DFT results

## CaMg₂In₈ (space group C2/m, #12)
r²SCAN results
lightness in the CIE L*a*b* color space: 93
color coordinate a*: 0.00
b* coordinate in CIELAB colour space: 0.00
colour coordinate C* (CIELAB): 0.00

## Ba₄SrMgN₂Bi₂ (space group Cmmm, #65)
AM05 results
volume per atom: 30.0 Å^3/atom

## BaMg₂Si₂(100) slab (space group I4/mmm, #139), t_film = 6.9 Å
r²SCAN results
average nearest-neighbour interatomic distance: 2.725 angstrom
extent of the slab's atomic coordinates along the surface normal: 4.794 angstrom
shortest interatomic distance: 2.382 angstrom

## alpha-quartz SiO2 (space group P3221), As on Si's site next to a vacancy of O
HSE results
remark: the host may rearrange around As_Si–v_O(+2); As_Si–v_O(+2) may not be converged; shallow levels aren't counted
max. stable charge state: 2 e